When ScRu6P4 [P-6m2] is calculated with r²SCAN, the minimum ruthenium–phosphorus bond distance d_min is 2.29 Å and the minimum scandium–phosphorus bond distance d_min is 2.87 Å.
When Yb3P2S8 [P-3m1, no. 164] is calculated with r²SCAN+rVV10, the minimum phosphorus–sulfur bond distance d_min is 2.06 Å and the minimum ytterbium–sulfur bond distance d_min is 2.77 Å.
We ran r²SCAN+rVV10 on CsRbHg2Cl6 [C2/c, no. 15] and found that its minimum mercury–chlorine bond distance d_min is 2.47 Å, its minimum rubidium–chlorine bond distance d_min is 3.35 Å and its minimum cesium–chlorine bond distance d_min is 3.40 Å.
When NaCl5 [Cm, no. 8] is calculated with r²SCAN+rVV10, the Cl–Cl nearest-neighbor distance is 2.01 Å and the minimum sodium–chlorine bond distance d_min is 2.68 Å.
When Y2Ni2Pt5Cu [P4/mbm, no. 127] is calculated with r²SCAN, the minimum nickel–platinum bond distance d_min is 2.51 Å, the minimum yttrium–nickel bond distance d_min is 2.58 Å and the minimum platinum–copper bond distance d_min is 2.75 Å.
We ran r²SCAN+U on WO2 [P42/mnm] and found that its minimum tungsten–oxygen bond distance d_min is 2.00 Å.
We ran r²SCAN on Sr2AgSi3 [Fddd, no. 70] and found that its Si–Si nearest-neighbor distance is 2.36 Å, its minimum silver–silicon bond distance d_min is 2.51 Å, its minimum strontium–silicon bond distance d_min is 3.28 Å and its minimum strontium–silver bond distance d_min is 3.36 Å.
When AgPuO4 [C2/m, no. 12] is calculated with r²SCAN+U, the minimum plutonium–oxygen bond distance d_min is 1.84 Å and the minimum silver–oxygen bond distance d_min is 2.09 Å.
We ran r²SCAN+U+rVV10 on HgFe2Cl6 [P2_1/c, no. 14] and found that its minimum iron–chlorine bond distance d_min is 2.20 Å and its minimum mercury–chlorine bond distance d_min is 2.43 Å.
When Pb2Cd3(SeO3)4I2 [P2/c, no. 13] is calculated with r²SCAN, the minimum selenium–oxygen bond distance d_min is 1.68 Å, the minimum cadmium–oxygen bond distance d_min is 2.28 Å, the minimum lead–oxygen bond distance d_min is 2.41 Å and the minimum lead–iodine bond distance d_min is 3.45 Å.
When Sr2PtAuGa4 [Amm2, no. 38] is calculated with r²SCAN, the minimum platinum–gallium bond distance d_min is 2.59 Å, the minimum gold–gallium bond distance d_min is 2.65 Å, the minimum strontium–platinum bond distance d_min is 3.14 Å and the minimum strontium–gold bond distance d_min is 3.17 Å.
We ran r²SCAN on La2AgAl [Pmm2] and found that its minimum silver–aluminum bond distance d_min is 3.09 Å, its minimum lanthanum–silver bond distance d_min is 3.18 Å and its minimum lanthanum–aluminum bond distance d_min is 3.25 Å.